crystal & space group & functional & remark & result \\
\hline
CrCo3N4 & I-42m, tetragonal & r2SCAN & - & volume of the conventional unit cell 159.8 Å³; number of atoms in the cell 16 \\
Zn2CaAs2 & P-3m1, trigonal & LDA & - & volume of the conventional unit cell (5 atoms) 98.64 Å³ \\
tantalum diselenide & Ama2, orthorhombic & r²SCAN+D4 & - & volume of the conventional unit cell 3668 Å³; number of atoms in the cell 156 \\
CaGeN2 & I-42d, tetragonal & r2SCAN & - & unit cell volume (Z = 4) 210.2 Å³ \\
Mo2V12SiGe & Fm-3, cubic & r2SCAN & - & unit cell volume 867.6 Å³; number of formula units Z 4 \\
NbAlHf4C6 & C2, monoclinic & MACE-MPA-0 (machine-learned potential) & - & unit cell volume (24 atoms) 289.6 Å³ \\
CuMnZr2 & Immm, orthorhombic & MACE-MPA-0 (machine-learned potential) & - & unit cell volume 545.3 Å³; number of atoms in the cell 32; volume per atom 17.04 Å³ \\
CaZn3O4 & P3m1 & rigid-ion Morse (force field) & - & unit cell volume (16 atoms) 210.9 Å³; volume per atom 13.18 Å³ \\
palmierite-type strontium orthovanadate & - & MACE-MPA-0 (machine-learned potential) & - & conventional cell volume (hexagonal axes, 39 atoms) 573.5 Å³ \\
CdZn3S3Se & Cm & BLYP+D3 & - & conventional cell volume (16 atoms) 356.0 Å³ \\
sulfur & P3121, trigonal & PBE & doubtful: it relaxed to a cell whose proportions differ from the given one's by over 8% & cell volume V 84.76 Å³; number of atoms in the cell 3; volume per atom 28.25 Å³ \\
WNb2CN2 & Imm2, orthorhombic & PBE & - & cell volume V (24 atoms) 260.1 Å³ \\
GaAl3N3As & P3m1 & PET-OMAD-S (machine-learned potential) & - & unit cell volume 104.6 Å³; number of formula units Z 1 \\
Ba2YInSe5 & Cmc21 & PET-OMat-S (machine-learned potential) & - & unit cell volume (36 atoms) 1119 Å³ \\
HfSiO4 & I41/amd & r²SCAN+rVV10 & - & volume of the conventional unit cell 257.0 Å³; number of formula units Z 4 \\
KHI2 & P21/m, monoclinic & r²SCANh & - & unit-cell volume (8 atoms) 316.3 Å³; volume per atom 39.54 Å³ \\
Al3InO6 & R-3, rhombohedral & SevenNet-l3i5+D3(BJ) (machine-learned potential) & - & volume of the conventional unit cell (hexagonal axes) 578.2 Å³; number of formula units Z 6 \\
ZnCuYLa & P4mm, tetragonal & MACE-MPA-0 (machine-learned potential) & - & unit cell volume 95.10 Å³; number of formula units Z 1 \\
rock-salt HfN & Fm-3m & r2SCAN & - & unit cell volume 92.69 Å³; number of formula units Z 4 \\
FeCsSeF & Ima2, orthorhombic & r2SCAN & - & unit cell volume (Z = 4) 427.7 Å³ \\
PtPdSe2 & P-3m1, trigonal & SevenNet-0 (machine-learned potential) & - & cell volume V 76.51 Å³; number of formula units Z 1 \\
ZnGaSbTe & R3m & r²SCAN+rVV10 & - & cell volume (hexagonal axes, 24 atoms) 680.2 Å³ \\
ZnCu2Hf2 & P4/mbm, tetragonal & r2SCAN & - & volume of the conventional unit cell 163.8 Å³; number of formula units Z 2 \\
Pb2NCl & R-3m, rhombohedral & optB88-vdW & - & unit-cell volume (hexagonal axes) 273.8 Å³; number of formula units Z 3; volume per atom 22.81 Å³ \\
Pt2Pd8Bi & C2/m & r2SCAN & - & cell volume V (Z = 2) 345.5 Å³ \\
Mn3Al3O8 & C2/m & HSE06 & - & conventional cell volume (Z = 2) 282.8 Å³ \\
NbW2Si6 & C2/m, monoclinic & PET-OMat-S (machine-learned potential) & - & volume of the unit cell 252.9 Å³; number of atoms in the cell 18; volume per atom 14.05 Å³ \\
HfMg2GeO6 & R3, rhombohedral & PBE & - & cell volume V (hexagonal axes, Z = 3) 325.4 Å³ \\
chalcopyrite silver aluminum telluride & - & r²SCAN+rVV10 & - & unit cell volume (Z = 4) 483.8 Å³ \\
In4Te2SeS & Fmm2, orthorhombic & PBEsol & - & cell volume V 899.9 Å³; number of formula units Z 4 \\
Sn6Si3Ge & R3m, rhombohedral & HSE06 & - & unit cell volume (hexagonal axes) 867.3 Å³; number of atoms in the cell 30 \\
InAl5Zr12N6 & P-62m, hexagonal & PET-OMat-S (machine-learned potential) & - & cell volume V 402.4 Å³; number of formula units Z 1 \\